Simulation summary

With r2SCAN meta-GGA, we obtain for trigonal Ti$_{3}$V$_{3}$Al$_{2}$C$_{4}$ in #164 a V/N of 12 Å³ per atom.

With r2SCAN meta-GGA, we obtain for the (105) PrRh2Ge2 surface in I4/mmm, no. 139 a surface energy of 1.3 J/m^2.

Calculations on hexagonal HfRh$_{6}$Ge$_{3}$P in #187 with r2SCAN meta-GGA yield a V/N of 15 Å³ per atom.

Calculations on hexagonal YCuAl(11$\bar{2}$1) in #189 with r2SCAN meta-GGA yield a surface energy of 1.4 J/m^2.

With r2SCAN meta-GGA, we obtain for γ-WO$_{3}$ an ε(0) of 87. Experimentally, it has a static permittivity of 300.

With r2SCAN and HSE06, we obtain for orthorhombic Ba$_{3}$NbF$_{10}$ in #63 an ε(0) of 10.

Calculations on tetragonal NaHTe in #129 with r2SCAN+D4 yield an electron effective mass of 1.03 m0.

Calculations on tetragonal Ru$_{3}$Co$_{2}$NiAl$_{2}$ in #123 with PBEsol+DMFT yield a largest persistent d-electron local moment in the paramagnet of 0.641 Bohr magnetons, a largest instantaneous d-shell moment m$_{inst}$ of 1.605 Bohr magnetons and a ratio of the quasiparticle effective mass to the band mass of 1.798.

Calculations on O vacancy in LuY3O6 in C2 (site 4c at 0.14 0.38 0.26) with HSE06 hybrid DFT yield a (2+/+) level relative to the valence band maximum of 3.00 eV, a (2+/+) level's depth below the conduction band minimum of 2.59 eV, a (+/0) level relative to the valence band maximum of 4.07 eV, a (+/0) level's depth below the conduction band minimum of 1.52 eV, a (0/−) level relative to the valence band maximum of 5.42 eV and a (0/−) level's depth below the conduction band minimum of 0.18 eV.

With r2SCAN+rVV10, we obtain for Bi$_{2}$Te$_{2}$Se (0001) [R$\bar{3}$m] on CuSbS$_{2}$ (100) [Pnma] a work of interfacial separation of 0.27 J/m^2, a shortest interatomic distance across the interface of 3.47 angstrom and an interface dipole barrier of -0.13 eV.

With r2SCAN+rVV10 with HSE06 band edges, we obtain for a GaP (100) [F$\bar{4}$3m]/Zn$_{3}$P$_{2}$ (001) [P4$_{2}$/nmc] heterostructure an E$_{v}$(GaP) - E$_{v}$(Zn$_{3}$P$_{2}$) of -0.61 eV and an E$_{c}$(GaP) - E$_{c}$(Zn$_{3}$P$_{2}$) of 0.43 eV.

With r2SCAN meta-GGA, we obtain for trigonal Ir$_{2}$Al$_{2}$Si in #164 a N(E$_{F}$) including spin-orbit coupling of 0.37 per eV per atom and an E$_{coh}$ with spin-orbit coupling of 5.71 eV per atom.

With SCAN, we obtain for tetragonal Li$_{2}$B$_{4}$O$_{7}$ in #110 an enthalpy of formation of -2.6 eV per atom. When Li2B4O7 (I41cd) is measured, the formation enthalpy is -803.6 kcal/mol (polycrystal, 298 K, solution calorimetry).

Calculations on monoclinic Bi$_{2}$ZrO$_{5}$ in #14 with r2SCAN+rVV10 yield a crystallographic density D$_{x}$ of 8.93 g/cm^3, a decomposition energy ΔE$_{d}$ (compound minus competing phases) of 41 meV/atom and an E$_{coh}$ of 5.39 eV per atom.

Calculations on rhombohedral Ag$_{6}$MnF$_{12}$ in #148 with r2SCAN+U yield an average Ag vibrational frequency ω$_{av}$ of 101 cm^-1, an average Mn vibrational frequency ω$_{av}$ of 363 cm^-1 and an average F vibrational frequency ω$_{av}$ of 237 cm^-1.

With r2SCAN meta-GGA, we obtain for cubic CoRuGaGe in #216 a cobalt 3d occupation number per atom of 8.0, an occupied Co 3d band center relative to the Fermi level of -2.00 eV, a ruthenium 4d occupation number per atom of 7.6, an occupied Ru 4d band center relative to the Fermi level of -2.84 eV, a gallium 4s occupation number per atom of 1.1 and an occupied Ga 4s band center relative to the Fermi level of -7.95 eV.

Calculations on NaGaTe2 in R-3m (on the lattice of NaScTe2) with r2SCAN meta-GGA yield a R(589 nm) of 36.93 %, a n(589 nm) of 3.718, an extinction coefficient at 589 nm of 1.149, a n(193 nm) of 1.249 and an extinction coefficient at 193 nm of 2.080.

With r2SCAN meta-GGA, we obtain for monoclinic Mg$_{8}$Rh$_{2}$Zn in #12 an average net Bader charge per Mg atom of 1.42 e, an average net Bader charge per Rh atom of -4.37 e and an average net Bader charge per Zn atom of -2.62 e.

With r2SCAN meta-GGA, we obtain for tetragonal Mg$_{4}$InSn in #123 a density of states at the Fermi level of 0.28 per eV per atom.

With r2SCAN meta-GGA, we obtain for tetragonal MgGa$_{6}$ in #123 a V/N of 18 Å³ per atom.

With r2SCAN+rVV10, we obtain for monoclinic GaHf$_{2}$Te$_{4}$ in #12 an optical reflectivity R at 450 nm of 28 %, an optical reflectivity R at 550 nm of 35 %, an optical reflectivity R at 633 nm of 44 % and an optical reflectivity R at 650 nm of 45 %.

Calculations on InGaN$_{2}$ (100) [Pmc2$_{1}$] [wurtzite (11-20)] on InN (10$\bar{1}$0) [P6$_{3}$mc] with r2SCAN+rVV10 yield a work of interfacial separation of 1.68 J/m^2, a shortest interatomic distance across the interface of 2.16 angstrom and an interface dipole barrier of -0.30 eV.

With r2SCAN meta-GGA, we obtain for tetragonal Ba$_{2}$Au$_{5}$In$_{3}$ in #115 an electric field gradient (EFG) V$_{zz}$ at barium nuclei of -1.11 ×10²¹ V/m², a modulus of the barium nuclear quadrupole coupling e²Qq/h of 6.32 MHz and a highest zero-field quadrupole resonance frequency of the Ba nuclei of 3.16 MHz.

With PET-OMAD-S (machine-learned potential), we obtain for InGaPAs in P3m1 (+1.6% biaxial strain in the (10-10) plane, other dimensions held) an energy relative to the unstrained structure of 5.646 meV/atom and a direction-averaged in-plane stress σ$_{ip}$ (positive for tension) of 2.261 GPa.

With r2SCAN meta-GGA, we obtain for cubic Ti$_{6}$IrZn in #200 a bare plasma frequency ω$_{pl}$ of 2.66 eV, an rms electron group velocity at E$_{F}$ of 2.35 ×10⁵ m/s, a product of resistivity and mean free path of 17.8 ×10⁻¹⁶ Ω m² and a current spin polarisation P of 0.0 %.

Calculations on trigonal ordered Rb$_{1.5}$K$_{0.5}$FeO$_{4}$ in #164 with r2SCAN+U yield an E$_{hull}$ of 77 meV/atom and a crystallographic density D$_{x}$ of 3.47 g/cm^3.

Calculations on CoAuF5 in C2/c with r2SCAN+U yield a cobalt 3d occupation number per atom of 7.1, an occupied Co 3d band centre relative to the VBM of -2.34 eV, a gold 5d occupation number per atom of 8.7, an occupied Au 5d band centre relative to the VBM of -3.92 eV, a fluorine 2p occupation number per atom of 5.6 and an occupied F 2p band centre relative to the VBM of -4.15 eV.

Calculations on glassy 40.9ZnO·13.6In$_{2}$O$_{3}$·25SnO$_{2}$·20.5MgO with r2SCAN+rVV10 (remark: a learned potential made the glass) yield a harmonic c$_{V}$ at 500 K of 0.513 J/(g K) and a harmonic c$_{V}$ at 600 K of 0.528 J/(g K).

Calculations on NbWMn6 in Cmme, no. 67 with r2SCAN meta-GGA yield a crystallographic density D$_{x}$ of 8.10 g/cm^3, a decomposition energy ΔE$_{d}$ (compound minus competing phases) of 28 meV/atom, an E$_{coh}$ of 4.21 eV per atom and a DOS at E$_{F}$ of 0.63 per eV per atom.

Calculations on tetragonal Sc$_{3}$TiIn$_{4}$ in #139 with r2SCAN meta-GGA (remark: doubtful: two programs disagree under PBEsol) yield a largest atomic spin magnetic moment of 1.414 Bohr magnetons.

With r2SCAN meta-GGA, we obtain for the (0001) surface of Ba3Si6O12N2 in P-3 (ending in half a plane of Ba over Ba and 3 O) a shift of the outer Ba atoms toward the vacuum, relative to the slab midplane of -0.64 angstrom.

Calculations on trigonal BaZn$_{2}$F$_{6}$(10$\bar{1}$0) in #162 (terminated by 2 F over Zn, from the bulk band edges) with r2SCAN meta-GGA yield a VBM depth below vacuum of 8.0 eV.